Simulation summary

We ran r²SCAN on ZrSiSe (space group No. 129) and found that its resistivity at 300 K is 21.0 μΩ cm.

When electrons in Ag2HgSiSe2S2 (space group Fmm2) is calculated with HSE06+SOC, the highest power factor over relaxation time (with a coefficient of at least 100 microvolt per K, 600 K) is 4.6 ×10¹⁰ W/(m K² s) and the highest power factor over relaxation time (with a coefficient of at least 100 microvolt per K, 900 K) is 10 ×10¹⁰ W/(m K² s).